First-principles data

## TiSi (Fm$\bar{3}$m)
GGA-PBEsol results
conventional cell volume (8 atoms): 127.8 Å³

## Au$_{5}$SbS$_{4}$ (Cm)
r2SCAN+rVV10 results
conventional cell volume (40 atoms): 917.2 Å³
volume per atom: 22.93 Å³

## MgAl$_{2}$ZrO$_{6}$ (R32)
PET-OMat-S (machine-learned potential) results
conventional cell volume (hexagonal axes, 30 atoms): 290.2 Å³

## PbCuO$_{2}$ (Imma)
r2SCAN+rVV10 results
conventional cell volume (Z = 4): 222.9 Å³
volume per atom: 13.93 Å³